Computed values

At the PBEsol level, NaAu$_2$N in P4/mmm shows a volume of the unit cell of 83.75 Å³ and a number of atoms in the cell of 4.
According to r²SCAN+SOC, CaIn$_2$SnO$_6$ in R3 has a volume of the unit cell (hexagonal axes, Z = 3) of 390.4 Å³.
At the optB88-vdW level, Cd3ZnSTeSe2 in Amm2 shows a volume of the unit cell (16 atoms) of 464.7 Å³ and a volume per atom of 29.04 Å³.
At the r²SCAN+rVV10 level, AgCuMgSiTe$_4$ in I$\bar{4}$ shows a volume of the unit cell of 464.0 Å³ and a number of atoms in the cell of 16.
At the rev-vdW-DF2 level, SnBiSbTe$_4$ in R3m shows a volume of the unit cell (hexagonal axes, 21 atoms) of 700.8 Å³.
According to rVV10, HfZr$_2$Se$_3$Te$_3$ in Cm has a volume of the unit cell of 521.5 Å³ and a number of formula units Z of 2.
According to vdW-DF-cx, AlBi2FeO6 in C2/m has a volume of the unit cell of 221.2 Å³ and a number of atoms in the cell of 20.
According to revPBE+D3, caesium antimony bromide in P$\bar{3}$m1 has a volume of the unit cell of 538.0 Å³ and a number of atoms in the cell of 14.
According to LDA, GaAl4PSb4 in R3m has a volume of the unit cell (hexagonal axes) of 794.6 Å³ and a number of formula units Z of 3.
According to r²SCAN, Pd3Au7 in C2/m has a volume of the unit cell (Z = 4) of 667.2 Å³.
According to r²SCAN, K$_2$Cs$_2$SSe in P4mm has a volume of the unit cell of 239.8 Å³ and a number of atoms in the cell of 6.
According to r²SCAN, Y$_2$GaGe$_2$ in Immm has a volume of the unit cell (Z = 2) of 214.9 Å³ and a volume per atom of 21.49 Å³.
According to r²SCAN, Ca$_2$GaSnN in P2$_1$/m has a volume of the unit cell of 223.7 Å³ and a number of formula units Z of 2.
At the AM05 level, hexagonal delafossite YCuO$_2$ shows a volume of the unit cell (Z = 2) of 121.1 Å³.
According to MACE-MPA-0 (machine-learned potential), Ag$_{13}$In$_3$ in Amm2 has a volume of the unit cell (Z = 2) of 601.5 Å³.
At the r²SCAN level, Rb$_2$YOs$_3$O$_{12}$ in R$\bar{3}$m shows a volume of the unit cell (hexagonal axes, 54 atoms) of 841.9 Å³.
At the PBEsol level, CdHg$_3$S$_3$Se in P1 shows a volume of the unit cell (8 atoms) of 209.5 Å³ and a volume per atom of 26.19 Å³.
According to MACE-MPA-0 (machine-learned potential), TaAg in Cmme has a volume of the unit cell (Z = 4) of 144.8 Å³ and a volume per atom of 18.10 Å³.
According to r²SCAN+rVV10, K$_4$MgF$_6$ in R$\bar{3}$c has a volume of the unit cell (hexagonal axes) of 1056 Å³, a number of formula units Z of 6 and a volume per atom of 16.00 Å³.
At the r²SCAN level, YAgF$_4$ in I4$_1$/amd shows a volume of the unit cell of 338.9 Å³ and a number of formula units Z of 4.
At the r²SCAN+rVV10 level, dipotassium tritelluride in Pnma shows a volume of the unit cell (20 atoms) of 736.6 Å³.
At the PET-OMat-S (machine-learned potential) level, HgCdZn$_6$Se$_8$ in P$\bar{4}$2m shows a volume of the unit cell of 403.2 Å³ and a number of atoms in the cell of 16.
At the PET-OMat-S (machine-learned potential) level, Ru$_2$GaP in P2$_1$ shows a volume of the unit cell of 111.6 Å³, a number of formula units Z of 2 and a volume per atom of 13.95 Å³.
According to r²SCAN+rVV10, PtO(NO3)2 in Cmme has a volume of the unit cell (Z = 4) of 498.4 Å³.
At the PET-OMat-S (machine-learned potential) level, Au$_2$CdSiS$_4$ in Pmn2$_1$ shows a volume of the unit cell (16 atoms) of 390.8 Å³.
According to SevenNet-l3i5 (machine-learned potential), La$_2$Cr$_2$C$_3$ in C2/m has a volume of the unit cell of 214.8 Å³ and a number of formula units Z of 2.
According to PBEsol, Fe6 S1 Se1 Te1 in #8 has a volume of the unit cell of 260.5 Å³, a number of atoms in the cell of 18 and a volume per atom of 14.47 Å³.
According to LDA, ScInGe2O7 in C2 has a volume of the unit cell of 270.2 Å³ and a number of formula units Z of 2.
According to HSE06, PtCo$_4$Ni$_3$ in Pmm2 has a volume of the unit cell (8 atoms) of 97.92 Å³.
According to r²SCAN+U, AlMoO$_3$ in P2$_1$/m has a volume of the unit cell of 119.2 Å³ and a number of formula units Z of 2.
According to PET-OMAD-S+D3(BJ) (machine-learned potential), In$_2$GaTeSe$_2$ in P3m1 has a volume of the unit cell of 329.6 Å³ and a number of formula units Z of 2.
According to r²SCAN+rVV10, KTl2SbCl6 in R3 has a volume of the unit cell (hexagonal axes, 30 atoms) of 935.7 Å³.